{"compound": "monoclinic Mo2Co3Ir3", "space_group": "Pm, no. 6", "method": "DFT (r2SCAN)", "ΔH_f [eV per atom]": -0.1}